DFT results

Crystal	Space group	Case	Theory	Remark	Result
LiAgNb2O6	Cc	-	r²SCAN+rVV10	-	density 5.84 g/cm3; energy above the convex hull of competing phases 26 meV/atom; crystal binding energy relative to isolated atoms 5.99 eV atom⁻¹
Ba₂Y₂S₅	C2/m, No. 12	-	PBE	-	density 3.83 g/cm3; energy above the convex hull of competing phases 85 meV/atom; crystal binding energy relative to isolated atoms 5.14 eV atom⁻¹
ordered MoSe₁.₅Te₀.₅	P3m1, No. 156	+2.4% equibiaxial strain in (0001), other strain components zero	PBE+D3(BJ)	doubtful	static dielectric constant ε_0 16.3
antifluorite sodium telluride	-	-1.6% biaxial strain parallel to (001)	GLLB-SC	-	electron effective mass 0.27 m_e
Ca2CrOsO6	P21/c	transition: Curie	r²SCAN+rVV10 fit to orders, Monte Carlo	-	T_C (energy-mapping method) 391 K
lithium manganate(V)	Pmn2₁, No. 31	-	r2SCAN	-	density 2.81 g/cm3; energy above the convex hull of competing phases 2 meV/atom; crystal binding energy relative to isolated atoms 4.49 eV atom⁻¹
NaBiGe₂O₆	R3, No. 146	compare: mixture	LDA against the same mixture	-	E(compound) − E(competing-phase mixture) in DFT-LDA 66 meV/atom
LiYTe₂	R-3m, No. 166	-	PET-OMAD-S (machine-learned potential)	-	bulk modulus B 30 GPa